crystal  symmetry  theory  result
B3KO9Sr4  No. 40  r2SCAN meta-GGA  volume of the conventional unit cell (68 atoms) 909.8 Å³
Cu2MgMnS4  No. 121  r2SCAN meta-GGA  volume of the conventional unit cell 308.6 Å³; number of formula units Z 2
Ac3NS3  C2/m  r2SCAN meta-GGA  unit cell volume (28 atoms) 789.6 Å³
BaCl2·2H2O  No. 14  r2SCAN meta-GGA  unit cell volume (Z = 4) 521.3 Å³